Calculated properties

## orthorhombic FePt₂ (Cmcm)
r2SCAN meta-GGA results
formation energy per atom: -0.28 eV/atom

## triclinic C₅₄H₅₈Si₂ (P1̄)
HSE06+D3(BJ) results
remark: doubtful: it includes the strain energy of another functional's geometry
formation energy per atom: -0.06 eV/atom

## orthorhombic Ca₂MgWN₄ (Pmn2₁)
r2SCAN meta-GGA results
formation energy per atom: -1.18 eV/atom

## trigonal Zr₃TiNbBeB₉ (P3m1)
r2SCAN meta-GGA results
formation energy per atom: -0.96 eV/atom

## orthorhombic SrInAlO₄ (Pnma)
r2SCAN meta-GGA results
formation energy per atom: -2.74 eV/atom

## tetragonal Zr₂WPt (P4/mmm)
r2SCAN meta-GGA results
formation energy per atom: -0.51 eV/atom

## tetragonal Al₂MoTe₄ (P422)
r²SCAN+rVV10 results
formation energy per atom: -0.34 eV/atom

## monoclinic Ca₂Co₂SnSi (P2₁/m), 2 + 2 superlattice
r2SCAN meta-GGA results
remark: doubtful: it includes the strain energy of another functional's geometry
formation energy per atom: -0.35 eV/atom

## tetragonal AgCuCdSiS₄ (I4̄)
r2SCAN meta-GGA results
formation energy per atom: -0.60 eV/atom

## rhombohedral La₃Pd₂Au (R3̄c)
r2SCAN meta-GGA results
formation energy per atom: -0.76 eV/atom

## cubic BeMoO₄ (P4̄3m)
r2SCAN meta-GGA results
formation energy per atom: -2.24 eV/atom

## SrY4Se5 (R-3m)
PET-OMat-S (machine-learned potential) results
formation energy per atom: -1.82 eV/atom

## monoclinic Sc₄SiSb (P2₁/m)
r2SCAN meta-GGA results
formation energy per atom: -0.72 eV/atom

## CaV1.5Sc0.5O4 (P21/c), random alloy
r²SCAN+U results
formation energy per atom: -3.04 eV/atom

## K2ZrTaO6 (Fm-3m)
RPA@r²SCAN results
formation energy per atom: -2.75 eV/atom

## orthorhombic YCo₂Si₄ (Pnma)
r2SCAN meta-GGA results
formation energy per atom: -0.52 eV/atom

## orthorhombic HfTaBC (Cmcm)
r2SCAN meta-GGA results
formation energy per atom: -0.92 eV/atom

## Pb2OF2 (P42/nmc)
HSE06 hybrid DFT results
formation energy per atom: -1.87 eV/atom

## rhombohedral InNbO₃ (R3m)
r2SCAN meta-GGA results
formation energy per atom: -2.17 eV/atom

## monoclinic Na₃LiHf₂O₆ (C2/m)
r2SCAN meta-GGA results
formation energy per atom: -2.88 eV/atom

## rhombohedral SbP (R3m)
r²SCAN+rVV10 results
formation energy per atom: 0.08 eV/atom

## Nb3Ag5 (P4/mmm)
r2SCAN meta-GGA results
formation energy per atom: 0.08 eV/atom

## trigonal Zr₂Nb₃CrN₆ (P3m1)
MACE-MPA-0 (machine-learned potential) results
formation energy per atom: -1.13 eV/atom

## Gd4VO4Se4 (C2/m)
r2SCAN meta-GGA results
formation energy per atom: -2.77 eV/atom